According to EAM (force field), TaAu$_5$ in C2/m (remark: doubtful: it relaxed to a cell whose proportions differ from the given one's by over 8%) has a unit cell volume (Z = 2) of 209.4 Å³ and a volume per atom of 17.45 Å³.
According to r²SCAN+rVV10, InSbSeTe$_2$ in C2/m has a cell volume V (20 atoms) of 609.2 Å³.